{"formula": "Pd4Ga3", "sg": "R-3", "xc": "DFT-r2SCAN", "ΔE_hull [meV per atom]": 42, "cohesion energy [eV/atom]": 4.17, "density of states at the Fermi energy [per eV per atom]": 0.31, "unenhanced Sommerfeld coefficient γ [mJ/(mol K²)]": 5.18, "crystallographic density Dx [g cm⁻³]": 10.13}
{"formula": "YAu2Al", "sg": "R-3m, no. 166", "xc": "DFT-r2SCAN", "ΔE_hull [meV per atom]": 71, "cohesion energy [eV/atom]": 4.40, "density of states at the Fermi energy [per eV per atom]": 0.44, "unenhanced Sommerfeld coefficient γ [mJ/(mol K²)]": 4.12, "crystallographic density Dx [g cm⁻³]": 10.46, "formation energy per atom including spin-orbit coupling [eV/atom]": -0.794}
{"formula": "La3CoTe", "sg": "Pnma, no. 62", "xc": "r2SCAN+rVV10", "ΔE_hull [meV per atom]": 0.0, "cohesion energy [eV/atom]": 4.81, "density of states at the Fermi energy [per eV per atom]": 0.41, "unenhanced Sommerfeld coefficient γ [mJ/(mol K²)]": 4.90, "crystallographic density Dx [g cm⁻³]": 6.85, "formation energy per atom including spin-orbit coupling [eV/atom]": -0.771}
{"formula": "CaCrOsP2", "sg": "I-4m2, no. 119", "xc": "DFT-r2SCAN", "ΔE_hull [meV per atom]": 5, "cohesion energy [eV/atom]": 4.87, "density of states at the Fermi energy [per eV per atom]": 0.26, "unenhanced Sommerfeld coefficient γ [mJ/(mol K²)]": 3.00, "crystallographic density Dx [g cm⁻³]": 7.11, "formation energy per atom including spin-orbit coupling [eV/atom]": -0.764}
{"formula": "Ca2Pd3Ga4Si", "sg": "P-4m2, no. 115", "xc": "DFT-r2SCAN", "ΔE_hull [meV per atom]": 73, "cohesion energy [eV/atom]": 3.90, "density of states at the Fermi energy [per eV per atom]": 0.40, "unenhanced Sommerfeld coefficient γ [mJ/(mol K²)]": 9.4, "crystallographic density Dx [g cm⁻³]": 6.31}
{"formula": "Mg4Cu2Zn", "sg": "R-3m", "xc": "DFT-r2SCAN", "ΔE_hull [meV per atom]": 101, "cohesion energy [eV/atom]": 2.33, "density of states at the Fermi energy [per eV per atom]": 0.28, "unenhanced Sommerfeld coefficient γ [mJ/(mol K²)]": 4.62, "crystallographic density Dx [g cm⁻³]": 3.92}
{"formula": "Ge5SbTe4", "sg": "I4/mmm, no. 139", "xc": "r2SCAN+rVV10", "ΔE_hull [meV per atom]": 100, "cohesion energy [eV/atom]": 3.28, "density of states at the Fermi energy [per eV per atom]": 0.28, "unenhanced Sommerfeld coefficient γ [mJ/(mol K²)]": 6.6, "crystallographic density Dx [g cm⁻³]": 6.47, "formation energy per atom including spin-orbit coupling [eV/atom]": 0.037}
{"formula": "Cu5S2Cl2", "sg": "C2/m, no. 12", "xc": "DFT-r2SCAN", "ΔE_hull [meV per atom]": 8, "cohesion energy [eV/atom]": 3.52, "density of states at the Fermi energy [per eV per atom]": 0.41, "unenhanced Sommerfeld coefficient γ [mJ/(mol K²)]": 8.64, "crystallographic density Dx [g cm⁻³]": 4.89}
{"formula": "NbW2Fe9", "sg": "R-3m", "xc": "DFT-r2SCAN", "ΔE_hull [meV per atom]": 191, "cohesion energy [eV/atom]": 5.19, "density of states at the Fermi energy [per eV per atom]": 0.87, "unenhanced Sommerfeld coefficient γ [mJ/(mol K²)]": 24.5, "crystallographic density Dx [g cm⁻³]": 10.29, "formation energy per atom including spin-orbit coupling [eV/atom]": 0.177}
{"formula": "La2YGa4", "sg": "Immm, no. 71", "xc": "DFT-r2SCAN", "ΔE_hull [meV per atom]": 53, "cohesion energy [eV/atom]": 4.05, "density of states at the Fermi energy [per eV per atom]": 0.70, "unenhanced Sommerfeld coefficient γ [mJ/(mol K²)]": 11.55, "crystallographic density Dx [g cm⁻³]": 6.11}
{"formula": "La3Pd6Sn5", "sg": "Pmmn, no. 59", "xc": "DFT-r2SCAN", "ΔE_hull [meV per atom]": 19, "cohesion energy [eV/atom]": 4.62, "density of states at the Fermi energy [per eV per atom]": 0.48, "unenhanced Sommerfeld coefficient γ [mJ/(mol K²)]": 16.0, "crystallographic density Dx [g cm⁻³]": 8.80, "formation energy per atom including spin-orbit coupling [eV/atom]": -0.850}
{"formula": "CuZn8", "sg": "I4/mmm, no. 139", "xc": "DFT-r2SCAN", "ΔE_hull [meV per atom]": 52, "cohesion energy [eV/atom]": 1.73, "density of states at the Fermi energy [per eV per atom]": 0.29, "unenhanced Sommerfeld coefficient γ [mJ/(mol K²)]": 6.21, "crystallographic density Dx [g cm⁻³]": 7.86}